Calculations on Nb2ReRh (space group Fm-3m) with DFT (r2SCAN) yield a D_calc of 12.20 g/cc, a signed distance to the hull of all other phases (positive above) of 140 meV per atom, an energy of cohesion of 6.73 eV/atom and a Fermi-level density of states of 0.66 per eV per atom.
With DFT (r2SCAN), we obtain for CsRbWO₄ (space group P3̄m1, No. 164) a volume per atom of 23.4 Å³ per atom.
Calculations on WCo₃B₂ (space group P6/mmm, No. 191) with DFT (PBE) yield a modulus of elasticity in shear of 170 GPa and a Young's modulus of 428 GPa.
Calculations on HCN (space group Imm2) with hybrid DFT (HSE06) yield a computed direct gap E_g^dir of 8.58 eV.
Calculations on SrBC₂Cl (space group P1, No. 1) with hybrid DFT (HSE06) yield a computed energy band gap of 0.66 eV.
Calculations on WTiGe₂Si₂ (space group P4mm, No. 99) with DFT (PBEsol) yield a D_calc of 8.336 g/cc, an average nearest-neighbor distance ⟨d_NN⟩ of 2.658 Å, an a-axis lattice constant of 3.243 Å, a unit cell dimension c of 8.202 Å and an average Ti-site bond length (10 nearest neighbors) of 2.692 Å.
Calculations on MgPdF₄ (space group I4̄, No. 82) with DFT (r2SCAN) yield a volume per atom of 13.5 Å³ per atom.
Calculations on KPtB (space group P6̄m2, No. 187) with DFT (r2SCAN) yield a minimum principal-axis plasma energy ħω_p,min of 1.19 eV, an α_sol (flat surface) of 43 %, a localised surface plasmon Q factor (−ε_1/ε_2) for 633 nm light of 0.00, a R(633 nm) of 50 %, a T_vis (daylight, 10 nm thick film) of 52 % and a reflectance difference between polarizations at 633 nm of 50 points.